## VPd₅Pt₅ (P1)
r²SCAN results
energy above hull: 45 meV/atom
cohesive energy: 5.05 eV/atom
states at Fermi level: 1.02 per eV per atom
unenhanced Sommerfeld coefficient: 26.3 mJ/(mol K²)
density: 15.8 g/cm³
formation energy with spin-orbit coupling: -0.181 eV/atom

## Y₂MnCuC (P4/mmm)
r²SCAN results
energy above hull: 16 meV/atom
cohesive energy: 4.89 eV/atom
states at Fermi level: 0.40 per eV per atom
unenhanced Sommerfeld coefficient: 4.70 mJ/(mol K²)
density: 5.48 g/cm³

## YTiB₄ (Pmma), m/n superlattice, m = 2, n = 2
PBEsol+DMFT results
electronic heat capacity coefficient γ: 3.870 mJ/(mol K²)

## ZnCO₃·5H₂O (P1̄)
r²SCAN+rVV10, harmonic results
ratio of the lowest phonon gap's upper edge to its lower (1 if there is no gap) by r2SCAN: 1.03
zero-point energy by r2SCAN: 200.1 meV per atom
vibrational entropy at 298 K by r2SCAN: 246 J/(mol K)

## Ta₂MoAlN₂ (P4/nmm)
PBEsol+DMFT results
electronic heat capacity coefficient γ: 3.222 mJ/(mol K²)

## Fe2Ir3 (R-3m)
r²SCAN results
energy above hull: 88 meV/atom
cohesive energy: 6.22 eV/atom
states at Fermi level: 0.88 per eV per atom
unenhanced Sommerfeld coefficient: 10.40 mJ/(mol K²)
density: 16.92 g/cm³
formation energy with spin-orbit coupling: -0.085 eV/atom

## MnAu₆Sn (C2/m)
r²SCAN results
energy above hull: 47 meV/atom
cohesive energy: 3.49 eV/atom
states at Fermi level: 0.30 per eV per atom
unenhanced Sommerfeld coefficient: 5.76 mJ/(mol K²)
density: 15.66 g/cm³
formation energy with spin-orbit coupling: -0.112 eV/atom

## MnPd₄ (I4/m)
r²SCAN results
isochoric heat capacity (50 K): 40.0 J/(mol K)
isochoric heat capacity (100 K): 87.5 J/(mol K)
isochoric heat capacity (200 K): 113.5 J/(mol K)
isochoric heat capacity (298 K): 119.5 J/(mol K)
isochoric heat capacity (600 K): 123.5 J/(mol K)
isochoric heat capacity (1000 K): 124.0 J/(mol K)

## Cs3Tl2Br7 (I4/mmm)
r²SCAN+rVV10 results
energy above hull: 33 meV/atom
cohesive energy: 2.85 eV/atom
states at Fermi level: 0.18 per eV per atom
unenhanced Sommerfeld coefficient: 5.2 mJ/(mol K²)
density: 4.77 g/cm³
formation energy with spin-orbit coupling: -1.377 eV/atom

## tolbachite (CuCl₂)
r²SCAN+rVV10 results
isochoric heat capacity (50 K): 23.4 J/(mol K)
isochoric heat capacity (100 K): 45.3 J/(mol K)
isochoric heat capacity (200 K): 63.9 J/(mol K)
isochoric heat capacity (298 K): 69.3 J/(mol K)
isochoric heat capacity (600 K): 73.5 J/(mol K)
isochoric heat capacity (1000 K): 74.4 J/(mol K)
observed: heat capacity = 71.88 J/(mol K) (298 K)

## Au₂RuBr₆ (C2/c)
r²SCAN+rVV10 results
energy above hull: 53 meV/atom
cohesive energy: 2.78 eV/atom
states at Fermi level: 0.24 per eV per atom
unenhanced Sommerfeld coefficient: 5.04 mJ/(mol K²)
density: 6.41 g/cm³
formation energy with spin-orbit coupling: -0.190 eV/atom

## Sr2MgNiIn6 (P-3m1)
r²SCAN results
energy above hull: 83 meV/atom
cohesive energy: 2.81 eV/atom
states at Fermi level: 0.45 per eV per atom
unenhanced Sommerfeld coefficient: 10.6 mJ/(mol K²)
density: 5.97 g/cm³

## TiAl₄ (I4/m)
PBEsol+DMFT results
electronic heat capacity coefficient γ: 9.550 mJ/(mol K²)

## MgNi₂Sn (Fm3̄m)
a learned potential, quasi-harmonic to first order, at constant pressure, on a structure that the potential relaxed and DFT didn't results
heat capacity at constant pressure at 300 K by a learned potential: 96.4 J/(mol K)

## La2Rh4Ge3P (P-4m2)
r²SCAN results
energy above hull: 25 meV/atom
cohesive energy: 5.48 eV/atom
states at Fermi level: 0.45 per eV per atom
unenhanced Sommerfeld coefficient: 10.6 mJ/(mol K²)
density: 8.52 g/cm³

## PtCuSb2 (P-3m1)
PBEsol results
lowest optical phonon at the zone centre (negative if imaginary): 74.98 cm⁻¹
mean linear thermal expansion coefficient at 300 K: 12.41 10⁻⁶/K
thermal expansion coefficient across the c axis at 300 K: 15.09 10⁻⁶/K
thermal expansion coefficient along the c axis at 300 K: 7.060 10⁻⁶/K
mean Grüneisen parameter at 300 K: 1.984
heat capacity at constant pressure at 300 K: 100.00 J/(mol K)

## MnCrF₅ (C2/c)
r²SCAN+U results
isochoric heat capacity (50 K): 28.7 J/(mol K)
isochoric heat capacity (100 K): 72.8 J/(mol K)
isochoric heat capacity (200 K): 122.5 J/(mol K)
isochoric heat capacity (298 K): 144.9 J/(mol K)
isochoric heat capacity (600 K): 165.9 J/(mol K)
isochoric heat capacity (1000 K): 171.5 J/(mol K)

## ZrNiCuAl (P3̄m1)
r²SCAN results
energy above hull: 6 meV/atom
cohesive energy: 4.98 eV/atom
states at Fermi level: 0.53 per eV per atom
unenhanced Sommerfeld coefficient: 4.96 mJ/(mol K²)
density: 6.71 g/cm³

## L21 Au₂MnIn
r²SCAN results
energy above hull: 67 meV/atom
cohesive energy: 3.37 eV/atom
states at Fermi level: 0.36 per eV per atom
unenhanced Sommerfeld coefficient: 3.40 mJ/(mol K²)
density: 13 g/cm³
formation energy with spin-orbit coupling: -0.261 eV/atom

## Cu₁₄AgGa (Amm2)
r²SCAN results
energy above hull: 44 meV/atom
cohesive energy: 3.75 eV/atom
states at Fermi level: 0.29 per eV per atom
unenhanced Sommerfeld coefficient: 10.7 mJ/(mol K²)
density: 9.21 g/cm³

## Lu₂Zn₁₇ (P6₃/mmc)
r²SCAN results
energy above hull: 0.0 meV/atom
cohesive energy: 2.01 eV/atom
states at Fermi level: 0.24 per eV per atom
unenhanced Sommerfeld coefficient: 10.6 mJ/(mol K²)
density: 8.43 g/cm³

## Au2InGa2 (P21/m)
r²SCAN results
energy above hull: 91 meV/atom
cohesive energy: 3.16 eV/atom
states at Fermi level: 0.28 per eV per atom
unenhanced Sommerfeld coefficient: 3.30 mJ/(mol K²)
density: 10.7 g/cm³
formation energy with spin-orbit coupling: -0.188 eV/atom

## Ni₈AgAu (P2/m)
PBEsol+DMFT results
electronic heat capacity coefficient γ: 257.2 mJ/(mol K²)

## HfZrZn6 (P-6m2)
r²SCAN results
energy above hull: 8 meV/atom
cohesive energy: 2.89 eV/atom
states at Fermi level: 0.44 per eV per atom
unenhanced Sommerfeld coefficient: 8.32 mJ/(mol K²)
density: 8.68 g/cm³
formation energy with spin-orbit coupling: -0.276 eV/atom

## YbRhIn (Pnma)
r²SCAN results
energy above hull: 0.0 meV/atom
cohesive energy: 4.02 eV/atom
states at Fermi level: 0.96 per eV per atom
unenhanced Sommerfeld coefficient: 6.78 mJ/(mol K²)
density: 10.3 g/cm³
formation energy with spin-orbit coupling: -0.754 eV/atom

## NbCoRu (P6₃/mmc)
r²SCAN results
energy above hull: 36 meV/atom
cohesive energy: 5.99 eV/atom
states at Fermi level: 0.58 per eV per atom
unenhanced Sommerfeld coefficient: 4.14 mJ/(mol K²)
density: 10.24 g/cm³

## FeTe₃ (P2₁/m)
PBEsol+DMFT results
electronic heat capacity coefficient γ: 12.036 mJ/(mol K²)

## ScAuIn (F-43m)
PET-OMAD-S (machine-learned potential) results
lowest optical phonon at the zone centre (negative if imaginary): 134.7 cm⁻¹
mean linear thermal expansion coefficient at 300 K: 13.77 10⁻⁶/K
mean Grüneisen parameter at 300 K: 2.056
heat capacity at constant pressure at 300 K: 74.01 J/(mol K)
entropy at 298.15 K: 118.41 J/(mol K)

## Mg₆MnVO₈ (P4/mmm)
r²SCAN+U results
isochoric heat capacity (50 K): 13 J/(mol K)
isochoric heat capacity (100 K): 82 J/(mol K)
isochoric heat capacity (200 K): 230 J/(mol K)
isochoric heat capacity (298 K): 304 J/(mol K)
isochoric heat capacity (600 K): 371 J/(mol K)
isochoric heat capacity (1000 K): 389 J/(mol K)

## Sc₄BiSb₂As (P2/m)
r²SCAN results
energy above hull: 39 meV/atom
cohesive energy: 4.43 eV/atom
states at Fermi level: 0.14 per eV per atom
unenhanced Sommerfeld coefficient: 2.72 mJ/(mol K²)
density: 5.97 g/cm³
formation energy with spin-orbit coupling: -1.129 eV/atom

## CuIn₄AlSe₈ (P4̄2m)
r²SCAN+rVV10 results
isochoric heat capacity (50 K): 136 J/(mol K)
isochoric heat capacity (100 K): 239 J/(mol K)
isochoric heat capacity (200 K): 311 J/(mol K)
isochoric heat capacity (298 K): 330 J/(mol K)
isochoric heat capacity (600 K): 344 J/(mol K)
isochoric heat capacity (1000 K): 347 J/(mol K)

## BaPt₂Ge₂ (C2/c)
r²SCAN results
energy above hull: 0.0 meV/atom
cohesive energy: 5.08 eV/atom
states at Fermi level: 0.33 per eV per atom
unenhanced Sommerfeld coefficient: 3.90 mJ/(mol K²)
density: 9.60 g/cm³
formation energy with spin-orbit coupling: -0.830 eV/atom